DFT results

r2SCAN+rVV10 predicts that Ba4Co2S4I5 in I4/m has a mh* along c of 1.0 m0.